Computed values

[r2SCAN] trigonal hafnium titanium carbide (HfTi3C2) (space group #164): total spin moment = 0.00 μB/formula unit
[HSE06] CuFeO2 (space group P3221): net moment per formula unit = 0.00 μB
[r2SCAN+D4] trigonal CdP2O6N2H6 (space group #143): magnetic moment per formula unit = 0.00 μB
[r2SCAN+rVV10] orthorhombic palladium chromium oxide (PdCrO4) (space group #65) (remark: other calculations of this phase find no net moment): magnetic moment = 1.99 μB per formula unit
[r2SCAN] rhombohedral Sc-Mg compound Sc2Mg3 (space group #166): total spin moment = 0.85 μB per formula unit
[PBE] cubic zirconium iron silicide (Zr6Fe16Si7) (space group #225) (remark: another spin order may be lower): total magnetic moment = 5.31 μB per formula unit
[r2SCAN+rVV10] rhombohedral ScSb3S6 (space group #148): magnetic moment per formula unit = 0.00 μB
[r2SCAN+rVV10] monoclinic silver gallium chloride (Ag2Ga3Cl13) (space group #8): net moment per formula unit = 0.00 μB
[r2SCAN] orthorhombic gadolinium yttrium oxide (Gd5Y3O12) (space group #24) (remark: the magnetic order is undecided): total magnetic moment = 7.0 μB per formula unit
[r2SCAN+U+rVV10] monoclinic MnRbIBr2 (space group #11): net magnetic moment = 0.00 μB per formula unit
[PBEsol+SOC] monoclinic Co-Ni compound Co3Ni4 (space group #12) (remark: another spin order may be lower): net moment per formula unit = 7.54 μB
[HSE06+D3] cubic gallium vanadium sulfide (GaV4S8) (space group #216): total magnetic moment = 7.00 μB per formula unit